We ran HSE06 + SOC on Al0.75In0.25As/Al0.4375In0.5625P, (001) orientation, at the in-plane lattice constant of Al0.75In0.25As and found that its conduction-band edge of Al0.4375In0.5625P above that of Al0.75In0.25As is -0.133 eV, its valence-band edge of Al0.75In0.25As above that of Al0.4375In0.5625P is 0.262 eV, its calculated band gap E_g of Al0.75In0.25As is 1.929 eV and its calculated band gap E_g of Al0.4375In0.5625P is 2.058 eV. When Ge0.9375Si0.0625/Mg0.9375Cd0.0625S, (110) orientation, at the in-plane lattice constant of Ge is calculated with HSE06 + SOC (remark: this method failed a lab check: barrier for electrons), the conduction-band edge of Mg0.9375Cd0.0625S above that of Ge0.9375Si0.0625 is 0.450 eV. We ran a dielectric-dependent hybrid + SOC on β-AlIn0.25Ga0.75O3/β-Al0.5In0.25Ga1.25O3 on β-Ga2O3(001) and found that its conduction-band edge of β-Al0.5In0.25Ga1.25O3 above that of β-AlIn0.25Ga0.75O3 is -0.348 eV, its calculated band gap E_g of β-AlIn0.25Ga0.75O3 is 5.706 eV and its calculated band gap E_g of β-Al0.5In0.25Ga1.25O3 is 5.159 eV. When Zn0.875Cd0.125Se0.6875Te0.3125/Hg0.6875Zn0.3125S0.875Te0.125, (110) orientation, at the in-plane lattice constant of InP is calculated with HSE06 + SOC, the conduction-band edge of Hg0.6875Zn0.3125S0.875Te0.125 above that of Zn0.875Cd0.125Se0.6875Te0.3125 is -1.102 eV, the valence-band edge of Zn0.875Cd0.125Se0.6875Te0.3125 above that of Hg0.6875Zn0.3125S0.875Te0.125 is 0.129 eV, the calculated band gap E_g of Zn0.875Cd0.125Se0.6875Te0.3125 is 1.670 eV and the calculated band gap E_g of Hg0.6875Zn0.3125S0.875Te0.125 is 0.698 eV. We ran a dielectric-dependent hybrid + SOC on YScO3/KSb0.25Ta0.75O3, (001) orientation, at the in-plane lattice constant of LaAl0.5Sc0.5O3 (remark: this method failed a lab check: barrier for electrons) and found that its conduction-band edge of KSb0.25Ta0.75O3 above that of YScO3 is -2.981 eV. We ran HSE06 + SOC on GaSb0.5As0.5/AlSb0.5625As0.4375, (110) orientation, at the in-plane lattice constant of InP and found that its conduction-band edge of AlSb0.5625As0.4375 above that of GaSb0.5As0.5 is 0.322 eV, its valence-band edge of GaSb0.5As0.5 above that of AlSb0.5625As0.4375 is 0.351 eV, its calculated band gap E_g of GaSb0.5As0.5 is 0.726 eV and its calculated band gap E_g of AlSb0.5625As0.4375 is 1.399 eV. We ran HSE06 + SOC on GaAs/Al0.3125Ga0.6875As0.875Sb0.125, (110) orientation, at the in-plane lattice constant of GaAs and found that its conduction-band edge of Al0.3125Ga0.6875As0.875Sb0.125 above that of GaAs is 0.246 eV, its valence-band edge of GaAs above that of Al0.3125Ga0.6875As0.875Sb0.125 is -0.065 eV, its calculated band gap E_g of GaAs is 1.304 eV and its calculated band gap E_g of Al0.3125Ga0.6875As0.875Sb0.125 is 1.485 eV. When KTa0.5Nb0.5O3/YLuO3 on NdScO3(001) is calculated with a dielectric-dependent hybrid + SOC (remark: this method failed a lab check: barrier for electrons), the conduction-band edge of YLuO3 above that of KTa0.5Nb0.5O3 is 3.400 eV.